Calculated properties

In experiments on Cu2O (Pn-3m), the static permittivity is 7.11. Within DFT-HSE06, cuprite (Cu$_2$O) is found to have a static dielectric constant ε$_0$ of 7.
HgAsP [P3m1] was studied in r2SCAN and r2SCAN+rVV10, where its static dielectric constant ε$_0$ equals 14.